Ca2Au3Al4Ge (P-4m2); r²SCAN; ρ × λ (worst axis) 28.1 ×10⁻¹⁶ Ω m²
PtNi₂Ag₃O₆ (010) surface (C2/m), 13.5 Å thick; r²SCAN; mean nearest-neighbour distance 1.989 Å; slab thickness between the outermost nuclei 11.95 Å; min. internuclear distance 1.910 Å
La₈GeTe₄S₃ (R3̄m); r2SCAN+rVV10; NN La–S separation 2.96 Å; NN La–Ge separation 2.99 Å; NN La–Te separation 3.25 Å
AuAl (P2₁/m), under uniaxial strain of +0.5% in the [001] direction; HSE06; atomic volume 17.1 Å³ per atom
Ni2IrGa3 (P4/mmm); r²SCAN; reflectivity for light of wavelength 450 nm 42 %; reflectivity for light of wavelength 550 nm 46 %; reflectivity for light of wavelength 633 nm 51 %; reflectivity for light of wavelength 650 nm 53 %
Cu₅ZnO₈ (F4̄3m); r²SCAN; number of 3d electrons per copper atom in filled states 9.0; centre of gravity of the occupied Cu 3d states with respect to the top of the valence band -3.44 eV; number of 3d electrons per zinc atom in filled states 9.9; centre of gravity of the occupied Zn 3d states with respect to the top of the valence band -5.08 eV; number of 2p electrons per oxygen atom in filled states 5.1; centre of gravity of the occupied O 2p states with respect to the top of the valence band -3.65 eV
F-43m CdSe(110) on Imma Zn2SnO4(100) [spinel (110)], fit 2; r2SCAN+rVV10 with HSE06 band edges; valence-band offset (CdSe minus Zn₂SnO₄) 1.16 eV; conduction-band offset (CdSe minus Zn₂SnO₄) -0.267 eV
Ag₄Al (Immm); HSE06 (remark: without LO-TO splitting); top zone-centre optical mode 197 1/cm
Y₄Ga₂N (I4/mmm); r²SCAN; unscreened Drude plasma energy 2.22 eV; lowest unscreened intraband plasma energy over electric-field directions 1.99 eV; lowest plasmon energy ħω_pl 12.69 eV; localized surface plasmon resonance quality factor −ε1/ε2 at 633 nm 0.06; solar absorptance αs (opaque) 50 %; visible light transmittance of a 10 nm film 35 %
PtIn₆Ge₂O₉ (Fm3̄m), antimony atom occupying a germanium lattice site; r2SCAN with HSE06 band edges; E_ZPL (hole capture, initial charge -1) 1.64 eV; Franck–Condon relaxation energy on hole trapping by the -1 charge state 0.60 eV; average vibrational quantum for hole capture by a center of charge -1 55 meV; lower bound to the Huang-Rhys S factor for hole capture at a centre in charge state -1 11.0; classical barrier for nonradiative hole capture in charge state -1 0.44 eV; emission maximum assuming radiative hole capture by a center of charge -1 1.03 eV
PbCuAsO₄ (P1̄); r2SCANh; atomic volume 15.4 Å³ per atom
LaCrAl₅ (P4/mmm); r²SCAN; imaginary part of the dielectric constant due to interband transitions at 3 eV 13; imaginary part of the dielectric constant due to interband transitions at 5 eV 7.8
CrHf₃Se₆ (R3̄); r²SCAN; highest spin moment in any atom-centred sphere 3.73 μB
Sn₆SiC (P3m1), under biaxial strain of +1.5% in the (0001) plane, other dimensions fixed; GFN1-xTB (tight binding); energy difference ΔE with respect to the unstrained lattice 4.361 meV/atom; mean biaxial stress (tension positive) 1.666 GPa
Zn3P2S8 (P-4n2), holes; HSE06 with spin–orbit coupling; thermoelectric power (TEP) at 300 K with doping of 1e+18 per cubic centimetre 508 μV/K; thermoelectric power (TEP) at 300 K with doping of 1e+19 per cubic centimetre 313 μV/K; thermoelectric power (TEP) at 300 K with doping of 1e+20 per cubic centimetre 142 μV/K; thermoelectric power (TEP) at 300 K with doping of 1e+21 per cubic centimetre 60 μV/K
Ti₅NbN₆ (C2/m); r²SCAN; NN Ti–N separation 2.08 Å; NN Nb–N separation 2.18 Å
Rb₂LiCaCl₅ (Cmc2₁); r2SCAN+rVV10; hole effective mass along a 2.2 mₑ; hole eff. mass (c direction) 30 mₑ
Na₂Bi(AsO₄)(CO₃) (P2₁/m); r2SCAN shifted to the HSE06 gap; refractive index for 589 nm light polarised parallel to the b-axis 1.74; refractive index at 589 nm in a direction 29° from the a axis 1.77; n(589 nm) at 30° from c 1.80
MgZr₃Cu₄ (I4/mmm); r²SCAN; real dielectric function ε1(633 nm) 0.64; imaginary permittivity ε″ at 633 nm 13
Pd₄AuSn (C2); PET-OMat-S (machine-learned potential); elastic Debye temperature θD 216.9 K
molybdenum sulfide selenide (P3̄m1); r2SCAN+rVV10; formation energy -0.86 eV/atom
Zr₂Pt₂InSb (I4̄2d); r²SCAN; ΔE_hull 0.0 meV/atom; cohesive energy (E_coh) 5.73 eV/atom; mass per unit volume 10.34 g/cm3; ΔHf (incl. SOC) -1.106 eV/atom
TaNbPd (P4/nmm); r²SCAN; B0 201 GPa
La₂Cu(SeO₃)₄ (P2₁/c); HSE06; clamped-ion dielectric permittivity ε(∞) 3.27; refractive index (RI) 1.81; refractive index anisotropy (Δn) 0.098; reflectance R (hν < Eg) 0.083; electronic polarisability 30.8 Å³ per formula unit
MnCo₃Al₂ (101̄0) surface (P3̄m1), MnCo₂Al-terminated, with Co₂Al₂ beneath; r²SCAN; isotropic part of the surface stress tensor (positive for tension) 0.5 N/m
Rb3Ag2GaS4 (P21/c), temperature: 300; Boltzmann equation in PET-MAD, on a structure that the potential relaxed and DFT didn't; mean LTC at 300 K (phonon Boltzmann equation, machine-learned force field) 0.40 W m-1 K-1; largest principal value of the lattice thermal conductivity tensor at 300 K (machine learning interatomic potential, phonon BTE) 0.47 W m-1 K-1; κL along the lowest-κ direction at 300 K (MLIP, BTE) 0.34 W m-1 K-1; lattice thermal conductivity anisotropy ratio κ_max/κ_min at 300 K (BTE, machine-learned potential) 1.39; directionally averaged lattice thermal conductivity κL of the isotopically pure crystal at 300 K from the phonon BTE with an ML potential 0.40 W m-1 K-1; mode-averaged relative phonon linewidth ⟨Γ/ω⟩ (MLFF + BTE, 300 K) 4.27 %
monoclinic Ga2S3 (Cc); r²SCAN; bulk/shear modulus ratio 1.47; longitudinal speed of sound 4.58 km s⁻¹; shear wave velocity 2.74 km s⁻¹; Debye sound velocity vD 3.03 km s⁻¹; Debye temperature 323 K; lower limit of lattice thermal conductivity 0.72 W m-1 K-1
Hg₅Mg₂S₇ (R3̄m); PBEsol; atomic volume 19.6 Å³ per atom
AgS₄ (C2/m); r2SCAN+rVV10; electric field gradient Vzz at Ag 11.4 ×10²¹ V/m²; quadrupole asymmetry parameter for silver 0.24
SnMoO₄ (C2); r²SCAN; formation energy -1.86 eV/atom
BaLa₄Al₅ (P4/mmm); r²SCAN; NN La–Al separation 3.25 Å; NN Ba–Al separation 3.60 Å
Cs3MnF7 (P4/mbm), (110) surface, ending in half a plane of Cs2F2 over Cs, from the bulk band edges; r2SCAN+U; conduction band minimum below the vacuum level 3.33 eV